{"compound": "α-PbO2-type CaCl2", "measured": "CaCl2 (Pnnm): linear thermal expansion coefficient 22.3 10⁻⁶/K (300 to 463 K)", "method": "PBEsol", "remark": "doubtful: two programs disagree under PBEsol", "direction-averaged CLTE at 300 K [10⁻⁶/K]": 13.18}